First-principles data

Crystal, Space group, Method, Remark, Total magnetization per formula unit [μB]
Ba₂FeO₄, "I4/mmm, #139", r2SCAN meta-GGA, the magnetic order is undecided, 3.89